{"formula": "LiPt2Cu", "sg": "P6_3/mmc", "xc": "r²SCAN", "density ρ [g/cm³]": 14.00, "cohesive energy [eV/atom]": 4.60, "DOS at EF [per eV per atom]": 0.33}
{"formula": "Dy2AlGe2", "sg": "P4/mbm", "xc": "GGA-PBE", "density ρ [g/cm³]": 7.77, "formation energy ΔEcp relative to the most competing phases [meV atom⁻¹]": 17, "DOS at EF [per eV per atom]": 0.43}
{"formula": "KBiPt2O6", "sg": "Cm", "xc": "r2SCAN+rVV10", "density ρ [g/cm³]": 7.18, "cohesive energy [eV/atom]": 4.22}
{"formula": "PdPtTe2", "sg": "R3m", "xc": "r2SCAN+rVV10", "density ρ [g/cm³]": 10.14, "formation energy ΔEcp relative to the most competing phases [meV atom⁻¹]": 77, "cohesive energy [eV/atom]": 4.22, "DOS at EF [per eV per atom]": 0.46}
{"formula": "LaHTe", "sg": "P-6m2", "xc": "GGA-PBE", "density ρ [g/cm³]": 6.44, "cohesive energy [eV/atom]": 4.25}
{"formula": "La3Au4Ge4", "sg": "Immm", "xc": "r²SCAN", "density ρ [g/cm³]": 9.96, "formation energy ΔEcp relative to the most competing phases [meV atom⁻¹]": -4, "cohesive energy [eV/atom]": 4.56, "DOS at EF [per eV per atom]": 0.34}
{"formula": "EuGa2", "sg": "Immm", "xc": "r²SCAN", "density ρ [g/cm³]": 7.21, "formation energy ΔEcp relative to the most competing phases [meV atom⁻¹]": 31, "cohesive energy [eV/atom]": 3.23, "DOS at EF [per eV per atom]": 0.46}
{"formula": "Mn2SiO4 (manganese orthosilicate)", "sg": "I-42d", "observed": "Mn2SiO4 (olivine, Pnma): density = 4.04 g/cm³", "xc": "r2SCAN+U", "density ρ [g/cm³]": 3.88}